DFT results

According to r²SCAN, Hf4Co2Al5 (space group P2/m) has a Fermi-level density of states g(E_F) in the presence of SOC of 0.37 per eV per atom and a cohesive energy including spin-orbit coupling of 5.07 eV per atom.